DFT (r2SCAN) predicts that Ni₂Cu₂Zn₇ (Imm2) has an electronic density of states at the Fermi level N(EF) of 0.30 per eV per atom.

r2SCAN+SOC predicts that electrons as charge carriers in yttrium dititanate (Y₂Ti₂O₇) (Cmc2₁) has a Seebeck coefficient (1e+18 cm⁻³ doping, 300 K) of -727 μV K⁻¹, a Seebeck coefficient (1e+19 cm⁻³ doping, 300 K) of -528 μV K⁻¹, a Seebeck coefficient (1e+20 cm⁻³ doping, 300 K) of -330 μV K⁻¹ and a Seebeck coefficient (1e+21 cm⁻³ doping, 300 K) of -130 μV K⁻¹.

r2SCAN+rVV10 with dielectric-dependent hybrid r2SCAN band edges predicts that P-4m2 AlInP2(100) [zincblende (110)] on I-42d CuInS2(110) (remark: not checked against measurements) has a valence band offset Ev(AlInP₂) − Ev(CuInS₂) of -0.08 eV and a conduction band offset Ec(AlInP₂) − Ec(CuInS₂) of 1.14 eV.

DFT (r2SCAN) gives SrI₂·H₂O (Pnma) a Bader partial charge averaged over Sr sites of 1.61 e, a Bader partial charge averaged over O sites of -1.28 e, a Bader partial charge averaged over H sites of 0.61 e and a Bader partial charge averaged over I sites of -0.77 e.

DFT (r2SCAN) gives La₁₀Os₇Ir₃Si₁₀ (P4̄m2) a bulk elastic modulus of 72 GPa.

GW (G0W0@r2SCAN) gives Al2O3 (C2/m) a computed bandgap of 7.47 eV. In the lab, Al2O3 (α, R-3c) shows a band gap of 8.7 eV (single crystal).

DFT (r2SCAN) gives LaPt₆B₂ (P6/mmm) a R(450 nm) of 56 %, a R(550 nm) of 50 %, a R(633 nm) of 45 % and a R(650 nm) of 44 %.

DFT (r2SCAN) gives Ag₂FeF₆ (P4₂/mnm) a Curie transition temperature of 216 K, a TMF of 286 K, a Curie-Weiss temperature θCW of 286 K and a magnon energy bandwidth of 52 meV.

PBEsol+DMFT predicts that Co₇Ge (Fm3̄m) has a maximum dynamically screened moment of a d shell in the paramagnetic state of 0.839 μ_B, a maximum equal-time d-shell moment of 1.657 μ_B and a m*/m_band of 2.135.

r2SCAN with HSE06 band edges predicts that a scandium self-interstitial in Sc₆WO₁₂ (R3̄) (remark: further charges may be stable) has a zero-phonon transition energy for hole capture by the q = +2 defect of 3.59 eV, a lattice relaxation energy for hole capture by the +2 charge state of 1.37 eV, a PL peak position for radiative hole capture by the +2 charge state of 2.22 eV and a spectral width of the emission at room temperature (h⁺ capture, initial q = +2) of 0.76 eV.

DFT (r2SCAN) predicts that lithium hexafluorostannate (Li₂SnF₆) (P4₂/mnm) has a wavenumber of the highest-lying longitudinal polar phonon of 632 cm⁻¹.

HSE06+SOC gives arsenopyrite-type RuAsS an intrinsic Seebeck coefficient at 900 K of 255 μV K⁻¹.

HSE06+SOC gives holes in ordered Sn₀.₅Ge₀.₅O₂ (Cmmm) a Seebeck coefficient (1e+18 cm⁻³ doping, 300 K) of 536 μV K⁻¹, a Seebeck coefficient (1e+19 cm⁻³ doping, 300 K) of 340 μV K⁻¹, a Seebeck coefficient (1e+20 cm⁻³ doping, 300 K) of 157 μV K⁻¹ and a Seebeck coefficient (1e+21 cm⁻³ doping, 300 K) of 47 μV K⁻¹.

DFT (r2SCAN) gives HfRuIn₅ (P4/mmm) a volume-normalized absorption cross section of a small nanosphere in water (400–700 nm) of 12 μm²/μm³ and a volume-normalized absorption cross section of a small nanosphere in water (700–1350 nm) of 6.6 μm²/μm³.

HSEsol gives a (101̄0)-oriented MgCuAs surface (P6₃mc) (film 7.1 angstroms in thickness) a computed direct gap Eg,dir of 0.703 eV.

r2SCAN+rVV10 shifted to the HSE06 gap gives C₁₂H₁₅N₅O₅ (P1̄) a computed excess of the optical onset over the energy gap of 0.06 eV, an absorption threshold for vertical transitions at α = 10 μm⁻¹ of 2.79 eV, an α_dir(589 nm) of 0.00 per μm and a η_max of an ideal 0.5 μm thick solar cell (direct transitions only) of 6.0 %.

DFT (r2SCAN) gives RbLi3Zn4F12 (Im-3) an asymmetry parameter η of the Zn EFG tensor of 0.00, a size of the Zn NMR quadrupolar coupling CQ of 4.31 MHz, a highest Zn NQR frequency of 1.29 MHz, a main component Vzz of the EFG tensor at F of 7.80 ×10²¹ V/m² and an asymmetry parameter η of the F EFG tensor of 0.52.

DFT (r2SCAN) predicts that DyNiGe₂ (Cmcm) has a R(450 nm) of 48 %, a R(550 nm) of 47 %, a R(633 nm) of 50 % and a R(650 nm) of 50 %.

DFT (r2SCAN) gives Bi₂OS₂ (Cmc2₁) a bulk elastic modulus of 47 GPa.

hybrid DFT (HSE06) gives a selenium vacancy in copper vanadium selenide (Cu₃VSe₄) (P4̄3m) (remark: further charges may be stable) a trap level Et − Ev (+/0) of 0.72 eV and a trap depth Ec − Et (+/0) of 1.01 eV.

r2SCAN+U predicts that Ba₅Sm₈Mn₄O₂₁ (I4/m) has an average electron effective mass of 2.80 mₑ.

r2SCAN+U+rVV10 gives V₂WBr₁₂ (C2/m) a bulk elastic modulus of 17 GPa.

DFT (r2SCAN) gives CuRuF₆ (P1̄) (T/K = 600) a wavenumber below which modes carry 50% of the heat in a polycrystal with 100 nm grains of 66 cm⁻¹ and a wavenumber below which modes carry 90% of the heat in a polycrystal with 100 nm grains of 258 cm⁻¹.

DFT (r2SCAN) predicts that Bi6Ti3WO18 (P1) has an E_hull of 0.0 meV per atom, an atomisation energy per atom of 5.25 eV per atom, a density ρ of 8.44 g/cc and a formation enthalpy with spin-orbit coupling of -2.041 eV per atom.

DFT (r2SCAN) gives La₂PdGa₁₂ (P4/nbm) (remark: has imaginary modes; without LO-TO splitting) an ω_max(Γ) of 248 cm⁻¹.

DFT (r2SCAN) predicts that Hg2GeSiP4 (I-4) has an in-plane (ab) electron effective mass of 0.12 mₑ and a me* along c of 0.11 mₑ.

r2SCAN with HSE06 band edges predicts that La on Y's site in Y2S3 (Pnma) (site 4c at 0.19 0.25 0.5, in the growth that favours it most) (remark: further charges may be stable) has a charge-state 0 formation energy (EF at the VB maximum) of 0.39 eV.

DFT (r2SCAN) gives a (111)-oriented NaCl-type dysprosium phosphide surface (a half-occupied layer of Dy termination above P) a vertical relaxation of surface dysprosium (negative towards the centre of the slab) of -0.40 angstrom.

DFT (r2SCAN) predicts that Ca and Sn on each other's sites in CaSn (Cmcm) (charge: 0) has a total energy change on exchanging the positions of two nearby atoms of 3.22 eV.

r2SCAN+rVV10 with HSE06 band edges predicts that PbF₂(111) [Fm3̄m] with a Bi₂Se₃(0001) [R3̄m] overlayer has a valence band offset Ev(Bi₂Se₃) − Ev(PbF₂) of 1.54 eV and a conduction band offset Ec(Bi₂Se₃) − Ec(PbF₂) of -3.66 eV.

DFT (r2SCAN) predicts that copper germanium sulfide (Cu₂GeS₃) (Cmc2₁) has a one-dimensional rms displacement of Cu atoms at 298 K of 0.117 angstrom, a one-dimensional rms displacement of Ge atoms at 298 K of 0.085 angstrom and a one-dimensional rms displacement of S atoms at 298 K of 0.091 angstrom.

DFT (r2SCAN) predicts that potassium calcium fluoride (KCaF₃) (Pm3̄m) has a bulk/shear modulus ratio of 1.95, a speed of sound (longitudinal) of 5.93 km s⁻¹, a transverse speed of sound of 3.27 km s⁻¹, a Debye-averaged speed of sound of 3.64 km s⁻¹, a Debye temperature of 420 K and a theoretical minimum κL of 1.0 W/(m·K).